Cs$_{2}$LiMoF$_{6}$ (space group Fm$\bar{3}$m) by Hartree-Fock -> lowest zone-center optical phonon frequency (negative if imaginary) -141.3 1/cm
SnSi$_{4}$Ge$_{2}$C (space group Cm), -1.5% biaxial strain in the (001) plane by r2SCAN -> lowest zone-center optical phonon frequency (negative if imaginary) 49.32 1/cm
Y4Ru3Ag (space group P4/mmm) by r2SCAN -> theoretical E$_{gap}$ 0.0 eV
AlIn$_{3}$NP$_{2}$As (space group Pm) by HSE06 (remark: doubtful: it includes the strain energy of another functional's geometry) -> heat of formation -0.2 eV atom⁻¹
Cu$_{2}$CdSnSe$_{2}$S$_{2}$ (space group C2) by r2SCAN -> magnitude of the S quadrupole coupling constant 16.6 MHz, position of the highest-frequency peak in the sulfur NQR spectrum 8.44 MHz
La$_{2}$Rh$_{4}$CuGa$_{3}$ (space group P$\bar{4}$m2) by r2SCAN -> shear modulus μ 26.3 GPa, tensile modulus 73.8 GPa, Poisson's ratio ν 0.40, crystal density 8.63 g/cm3, inverse volume compressibility 126 GPa, universal anisotropy factor A$_{U}$ 0.48
LaTiPt$_{2}$Zn(100) surface (space group I$\bar{4}$m2), 8.1 Å film by vdW-DF3-opt2 -> N(E) within ~0.2 eV of E$_{F}$ 1.125 states/eV per atom
Na2CuBr4 (space group C2/m) by r²SCAN+rVV10 -> effective electron mass in the b direction 6.2 m₀, CB effective mass m$_{e}$* at 8° from the a* direction 9.0 m₀
Zr$_{6}$MnCu (space group I4/mmm) by r2SCAN -> mean atoms-in-molecules (AIM) charge on Zr 0.39 e, mean atoms-in-molecules (AIM) charge on Mn -1.08 e, mean atoms-in-molecules (AIM) charge on Cu -1.28 e
C$_{15}$H$_{23}$NO$_{5}$ (space group P1) by r²SCAN+rVV10 -> bulk modulus K 14 GPa
Ba$_{2}$Ag$_{4}$InGe$_{3}$ (space group P$\bar{4}$m2) by r2SCAN -> mean atoms-in-molecules (AIM) charge on Ba 1.28 e, mean atoms-in-molecules (AIM) charge on Ag -0.39 e, mean atoms-in-molecules (AIM) charge on In 0.19 e, mean atoms-in-molecules (AIM) charge on Ge -0.39 e
Ag4SnF10 (space group I4/m) by r2SCAN -> crystal density 6.18 g/cm3
VMnRu2 (space group P4/mmm) by r²SCAN + SOC -> net spin magnetization 0.84 T
ordered Mg$_{0.25}$Cd$_{0.75}$S$_{0.25}$Se$_{0.75}$ (space group Pm) by r2SCAN -> heat of formation -1.0 eV atom⁻¹
(C$_{8}$H$_{14}$N$_{2}$)Br$_{2}$ (space group P$\bar{1}$) by r²SCAN+rVV10 -> ω$_{max}$ 3225 1/cm, highest LO phonon frequency at Γ 3219 1/cm, mean phonon frequency 1245 1/cm, Debye temperature from the mean lattice vibrational frequency 2388 K, largest phonon band gap 1398 1/cm, vibrational zero-point energy 231.5 meV atom⁻¹
Ga(010) on Al-ended AlB2(0001) (aluminium diboride structure) by r²SCAN+rVV10 -> ideal work of separation (W$_{sep}$) 1.66 J m⁻², effective work of adhesion min(W$_{sep}$, 2γ_metal) 1.66 J m⁻², metal–substrate distance 2.11 angstrom
MgZrAg (space group P6$_{3}$/mmc) by r2SCAN -> room-temperature resistivity 41 uOhm cm
BaHf(PO$_{4}$)$_{2}$ (space group P$\bar{3}$) by r2SCAN -> 2p orbital population per O atom (occupied states) 5.1, VBM-referenced center of mass of the occupied O 2p partial DOS -2.54 eV
Sr3La5Al8O24 (space group Pm-3m), neutral O vacancy by r2SCAN -> change in net magnetic moment per vacancy -3.24 Bohr magnetons
C$_{5}$H$_{12}$N$_{8}$O$_{8}$ (space group I$\bar{4}$) by r²SCAN+rVV10 -> effective mass of conduction electrons within the a–b plane 3.4 m₀, electron effective mass along [001] 4.0 m₀
ordered K$_{2.75}$Li$_{0.25}$MnO$_{4}$ (space group I$\bar{4}$2m) by r²SCAN+U -> paramagnetic Curie temperature θ$_{p}$ -1.6 K
ordered Ba$_{0.75}$Ca$_{0.25}$I$_{2}$ (space group Cm) by r²SCAN+rVV10 -> theoretical smallest direct gap 4.12 eV, theoretical band gap including spin-orbit coupling 3.85 eV
Cu$_{2}$ZnSiTeS$_{3}$ (space group Cm), $\mathrm{F_{S}}$, site 2a at 0.86 0 0.71, in the growth that favours it most by r²SCAN with HSE06 band edges -> defect formation energy ΔH$_{D}$,q (q = +1, E$_{F}$ = E$_{V}$) 0.70 eV, defect formation energy ΔH$_{D}$,q (q = -1, E$_{F}$ = E$_{V}$) 2.99 eV
AgNiCo$_{3}$O$_{8}$ (space group C2/m) by r²SCAN+U -> closest Co–O contact distance 1.87 angstrom, closest Ni–O contact distance 1.87 angstrom, closest Ag–O contact distance 2.18 angstrom